Q: What does r2SCAN meta-GGA give for Pd6CuGa5 (P2/m, No. 10)?
A: The electric field gradient (EFG) V_zz at copper nuclei is 0.63 ×10²¹ V/m², the η_Q(Cu) is 0.85, the magnitude of C_Q(Cu) is 3.34 MHz and the highest nuclear quadrupole resonance frequency of copper is 1.86 MHz.

Task: estimate the r2SCAN meta-GGA result for Hf2Al3 (Fdd2, No. 43).
Answer: electric field gradient (EFG) V_zz at hafnium nuclei -7.73 ×10²¹ V/m², η_Q(Hf) 0.48, magnitude of C_Q(Hf) 630 MHz and highest nuclear quadrupole resonance frequency of hafnium 132 MHz

Q: What does r2SCAN meta-GGA give for ε-FeSi?
A: The electric field gradient (EFG) V_zz at iron nuclei is -2.43 ×10²¹ V/m², the η_Q(Fe) is 0.61, the electric field gradient (EFG) V_zz at silicon nuclei is -3.28 ×10²¹ V/m² and the η_Q(Si) is 0.30.

Q: What does r2SCAN+rVV10 give for C20H11F2NO2 (P-1, No. 2)?
A: The electric field gradient (EFG) V_zz at nitrogen nuclei is -9.26 ×10²¹ V/m², the η_Q(N) is 0.23, the magnitude of C_Q(N) is 4.57 MHz and the highest nuclear quadrupole resonance frequency of nitrogen is 3.69 MHz.

Q: What does r2SCAN meta-GGA give for Ta3PdAg (I4mm)?
A: The electric field gradient (EFG) V_zz at palladium nuclei is -5.91 ×10²¹ V/m², the η_Q(Pd) is 0.00, the magnitude of C_Q(Pd) is 94.3 MHz, the highest nuclear quadrupole resonance frequency of palladium is 28.3 MHz, the electric field gradient (EFG) V_zz at silver nuclei is -2.83 ×10²¹ V/m² and the η_Q(Ag) is 0.00.

Task: estimate the r2SCAN meta-GGA result for HfNi4As2 (P42/mnm).
Answer: electric field gradient (EFG) V_zz at hafnium nuclei -6.60 ×10²¹ V/m², η_Q(Hf) 0.37, magnitude of C_Q(Hf) 538 MHz, highest nuclear quadrupole resonance frequency of hafnium 114 MHz, electric field gradient (EFG) V_zz at nickel nuclei -1.92 ×10²¹ V/m² and η_Q(Ni) 0.75

Task: estimate the r2SCAN meta-GGA result for SrIrP (P2_13, No. 198).
Answer: electric field gradient (EFG) V_zz at strontium nuclei -2.14 ×10²¹ V/m², η_Q(Sr) 0.00, magnitude of C_Q(Sr) 15.8 MHz, highest nuclear quadrupole resonance frequency of strontium 2.63 MHz, electric field gradient (EFG) V_zz at phosphorus nuclei 2.57 ×10²¹ V/m² and η_Q(P) 0.00

Task: estimate the r2SCAN meta-GGA result for V4ZnSnC2 (P-6m2, No. 187).
Answer: electric field gradient (EFG) V_zz at zinc nuclei -7.40 ×10²¹ V/m², η_Q(Zn) 0.03, magnitude of C_Q(Zn) 21.8 MHz, highest nuclear quadrupole resonance frequency of zinc 6.54 MHz, electric field gradient (EFG) V_zz at tin nuclei -26.4 ×10²¹ V/m² and η_Q(Sn) 0.04

Task: estimate the r2SCAN+rVV10 result for Ba6AsTe2I3 (C2/m, No. 12).
Answer: electric field gradient (EFG) V_zz at arsenic nuclei 1.96 ×10²¹ V/m², η_Q(As) 0.19, magnitude of C_Q(As) 14.7 MHz, highest nuclear quadrupole resonance frequency of arsenic 7.41 MHz, electric field gradient (EFG) V_zz at tellurium nuclei 2.53 ×10²¹ V/m² and η_Q(Te) 0.01

Q: What does r2SCAN meta-GGA give for La3Pd3In2Sn (Amm2, No. 38)?
A: The electric field gradient (EFG) V_zz at indium nuclei is 5.15 ×10²¹ V/m², the η_Q(In) is 0.36, the magnitude of C_Q(In) is 96.2 MHz, the highest nuclear quadrupole resonance frequency of indium is 15.9 MHz, the electric field gradient (EFG) V_zz at tin nuclei is 11.5 ×10²¹ V/m² and the η_Q(Sn) is 0.40.

Q: What does r2SCAN+rVV10 give for TiIrTe4 (P2/m, No. 10)?
A: The electric field gradient (EFG) V_zz at titanium nuclei is -4.08 ×10²¹ V/m², the η_Q(Ti) is 0.20, the magnitude of C_Q(Ti) is 24.4 MHz and the highest nuclear quadrupole resonance frequency of titanium is 5.20 MHz.

Task: estimate the r2SCAN meta-GGA result for RbNaSO4 (P2_1/m, No. 11).
Answer: electric field gradient (EFG) V_zz at rubidium nuclei 2.81 ×10²¹ V/m², η_Q(Rb) 0.41, magnitude of C_Q(Rb) 9.06 MHz, highest nuclear quadrupole resonance frequency of rubidium 4.65 MHz, electric field gradient (EFG) V_zz at sodium nuclei -1.14 ×10²¹ V/m² and η_Q(Na) 0.22

Q: What does r2SCAN meta-GGA give for ScZr2AgN (P4/mmm, No. 123)?
A: The electric field gradient (EFG) V_zz at scandium nuclei is -6.09 ×10²¹ V/m², the η_Q(Sc) is 0.00, the magnitude of C_Q(Sc) is 32.4 MHz, the highest nuclear quadrupole resonance frequency of scandium is 6.94 MHz, the electric field gradient (EFG) V_zz at zirconium nuclei is -15.0 ×10²¹ V/m² and the η_Q(Zr) is 0.25.

Q: What does r2SCAN meta-GGA give for Ba6CuIn2N (C2/m, No. 12)?
A: The electric field gradient (EFG) V_zz at copper nuclei is -0.37 ×10²¹ V/m², the η_Q(Cu) is 0.75, the magnitude of C_Q(Cu) is 1.94 MHz, the highest nuclear quadrupole resonance frequency of copper is 1.06 MHz, the electric field gradient (EFG) V_zz at indium nuclei is 3.56 ×10²¹ V/m² and the η_Q(In) is 0.75.

Task: estimate the r2SCAN meta-GGA result for YVFe2 (P4/mmm).
Answer: electric field gradient (EFG) V_zz at yttrium nuclei -12.2 ×10²¹ V/m², η_Q(Y) 0.00, electric field gradient (EFG) V_zz at vanadium nuclei 1.87 ×10²¹ V/m², η_Q(V) 0.00, magnitude of C_Q(V) 2.35 MHz and highest nuclear quadrupole resonance frequency of vanadium 0.503 MHz

Task: estimate the r2SCAN+U result for Hg5CrO6 (C2/c).
Answer: electric field gradient (EFG) V_zz at chromium nuclei -0.92 ×10²¹ V/m², η_Q(Cr) 0.64, magnitude of C_Q(Cr) 3.35 MHz and highest nuclear quadrupole resonance frequency of chromium 1.78 MHz